- NiBr3 [R-3]: HSEsol magnetic moment 1.0 μB per formula unit
- Ga1 Mn2 Pt5 [Pbam, No. 55]: r²SCAN (remark: the magnetic order is undecided) net magnetic moment per formula unit 0.00 μB
- kagome FeSn [P6/mmm, No. 191]: GGA-PBEsol (remark: not the ground state) net moment 1.64 μB per formula unit
- La6 N1 Ni2 [P2$_{1}$/c, No. 14]: r²SCAN magnetic moment 0.29 μB per formula unit